r²SCAN gives TbNiSb₂ (P4/nmm) a unit cell volume (8 atoms) of 178.0 Å³ and a volume per atom of 22.25 Å³.

r²SCAN gives CdTc2O7S (P3m1) a unit cell volume of 214.9 Å³, a number of atoms in the cell of 11 and a volume per atom of 19.54 Å³.